Rb2Pt in Fm-3m, #225 / PET-MAD-S 1.6+D3(BJ) (machine-learned potential) (remark: without LO-TO splitting) / highest zone-center phonon frequency: 80 cm⁻¹
Rb3Ag2CaBr9 in P-3m1, #164 / HSE06 / calculated band gap: 0.0 eV
LaRhGe2 in Cmcm, #63 / r2SCAN (remark: metallic, and in good metals electrons carry most of the heat) / electronic thermal conductivity by Wiedemann Franz at 300 K: 24 W/(m K) / bulk over shear modulus: 2.51 / longitudinal sound speed: 4.59 km/s / transverse sound speed: 2.34 km/s / mean sound speed: 2.63 km/s / Debye temperature: 285 K / minimum lattice thermal conductivity: 0.68 W/(m K)
TaAgAl2 in P4/mmm, #123 / r2SCAN / unscreened plasma energy of free electrons: 4.41 eV / least unscreened plasma energy over polarisations: 4.07 eV / lowest plasmon: 17.32 eV / plasmonic quality −ε1/ε2 at 633 nm: 0.04 / sunlight absorbed by an opaque piece: 41 % / daylight through a 10 nm film: 24 %
(100)-oriented AgAlGeO4 surface in I-4, #82, half a layer of O termination above O, from the bulk band edges / HSE06 / surface electron affinity: 5.3 eV
BaLaTi2O6 in P4/mmm, #123 / v2-sregTM / density of states within about 0.2 eV of the Fermi level: 0.275 states/eV per atom
La4ScZn in P4/mmm / r2SCAN / resistivity times mean free path along worst axis: 39.8 ×10⁻¹⁶ Ω m² / spin polarisation of current: -19 %
SrGe2 (strontium digermanide) in Pnma, #62 / r2SCAN / highest polar longitudinal frequency: 289 cm-1
LuPb3 in Pm-3m / r2SCAN / interband ε2 (0.5 eV): 82 / interband ε2 (0.75 eV): 46 / interband ε2 (1 eV): 47 / interband ε2 (1.25 eV): 42 / interband ε2 (1.5 eV): 35 / interband ε2 (2 eV): 20
MoTe2(0001) (P6_3/mmc)/RbLaSe2(11-20) (R-3m) heterointerface / r2SCAN+rVV10 with HSE06 band edges / valence offset (film less substrate): 0.17 eV / conduction offset (film less substrate): -1.50 eV
Nb6PdPt in Pm-3, #200 / r2SCAN / mean Bader basin volume (Nb): 15.8 Å³ / mean Bader basin volume (Pd): 20.6 Å³ / mean Bader basin volume (Pt): 23.2 Å³
Sr2I3Cl in C2/m, #12 / r2SCAN+rVV10 / energy above hull: 28 meV/atom / cohesive energy: 3.77 eV/atom / density: 4.12 g/cm³ / formation energy with spin-orbit coupling: -2.166 eV/atom